Calculated properties

Calculations on Pd5ScSb [P4/mmm, #123] with r2SCAN yield a unit cell volume (7 atoms) of 120.0 Å³ and a volume per atom of 17.14 Å³.
With PBEsol, we obtain for hcp Sc a unit cell volume (2 atoms) of 47.29 Å³.
Calculations on GaNbF6 [Fm-3m] with r2SCAN yield a unit cell volume (Z = 4) of 729.2 Å³.
Calculations on Li2GeSO2 [Cc, #9] with r2SCAN yield a unit cell volume of 314.2 Å³ and a number of atoms in the cell of 24.
Calculations on InGa3BAs5 [Cm] with PBEsol yield a unit cell volume of 430.8 Å³ and a number of atoms in the cell of 20.
Calculations on HgI3 [C2, #5] with LDA (remark: doubtful: it relaxed to a cell whose proportions differ from the given one's by over 8%) yield a unit cell volume of 600.0 Å³ and a number of formula units Z of 4.
Calculations on Hf5BeBa24O36 [P-1, #2] with r²SCAN0 yield a unit cell volume (66 atoms) of 1194 Å³.
With PBEsol, we obtain for BiAlO4 [Cmmm, #65] a unit cell volume of 135.0 Å³ and a number of formula units Z of 2.
Calculations on Y2S2BrI [Pmm2] with rVV10 yield a unit cell volume of 189.5 Å³ and a number of formula units Z of 1.
With rigid-ion Morse (force field), we obtain for Sn2Mg4SiGeO12 [R3, #146] a unit cell volume (hexagonal axes, 60 atoms) of 612.8 Å³.
Calculations on HgNiTm4 [F-43m, #216] with r2SCAN yield a unit cell volume of 2276 Å³ and a number of formula units Z of 16.
Calculations on CuLuBaSe3 [Cmcm, #63] with PET-MAD-S 1.6 (machine-learned potential) yield a unit cell volume (24 atoms) of 602.0 Å³ and a volume per atom of 25.08 Å³.
Calculations on NbNiYO5 [P21/c, #14] with r²SCAN+U yield a unit cell volume of 378.2 Å³ and a number of formula units Z of 4.
With PBE, we obtain for Na6O2BrI [P4/mmm, #123] a unit cell volume of 204.4 Å³ and a number of formula units Z of 1.
Calculations on Cd2ZnSSe2 [I-4m2] with Stillinger-Weber (force field) yield a unit cell volume (Z = 2) of 300.2 Å³.
With r2SCAN, we obtain for BaMo2O7 [P-1] a unit cell volume of 309.4 Å³ and a number of formula units Z of 2.
With r2SCAN, we obtain for PaOs3B [Pm-3m] a unit cell volume (Z = 1) of 74.50 Å³.
With LDA, we obtain for SrI2 [C2/m, #12] a unit cell volume of 1551 Å³ and a number of atoms in the cell of 30.
With optB88-vdW, we obtain for monoclinic GaTe [C2/m, #12] a unit cell volume (Z = 12) of 749.8 Å³.
Calculations on YSeF [P4/nmm, #129] with mBEEF yield a unit cell volume (6 atoms) of 107.7 Å³ and a volume per atom of 17.95 Å³.
Calculations on V2ScO6 [P21, #4] with r²SCAN+U yield a unit cell volume of 191.5 Å³ and a number of formula units Z of 2.
Calculations on Al2Pd4Mg3 [P-3m1, #164] with BEEF-vdW yield a unit cell volume (Z = 1) of 144.5 Å³.
Calculations on Ni2Si2O7 [C2/m] with PBE+U yield a unit cell volume (22 atoms) of 236.3 Å³.
Calculations on Lu2CaO4 [Pnma, #62] with r2SCAN yield a unit cell volume of 367.9 Å³ and a number of formula units Z of 4.
With PBEsol, we obtain for Cs3FrH4O4 [Cm, #8] a unit cell volume of 427.4 Å³ and a number of atoms in the cell of 24.
Calculations on PbSbAsO6 [P312, #149] with PET-OMAD-S (machine-learned potential) yield a unit cell volume (Z = 1) of 124.7 Å³.
Calculations on InGaAlAs3 [P3m1] with r²SCAN+D3(BJ) yield a unit cell volume of 145.7 Å³ and a number of atoms in the cell of 6.
Calculations on IrV [Pm-3m, #221] with TM yield a unit cell volume of 27.85 Å³, a number of formula units Z of 1 and a volume per atom of 13.93 Å³.
With r²SCAN+rVV10, we obtain for Cd3Sn [P63/mmc] a unit cell volume (Z = 2) of 184.9 Å³.
Calculations on Ca5P8 [C2/m, #12] with PBEsol yield a unit cell volume of 566.3 Å³, a number of formula units Z of 2 and a volume per atom of 21.78 Å³.
With LDA, we obtain for ZrNiAl-type AlPdY (remark: doubtful: it relaxed to a cell whose proportions differ from the given one's by over 8%) a unit cell volume (Z = 3) of 169.4 Å³ and a volume per atom of 18.82 Å³.
Calculations on Pt2Pd4Ge3 [Amm2, #38] with r2SCAN yield a unit cell volume (18 atoms) of 274.4 Å³ and a volume per atom of 15.24 Å³.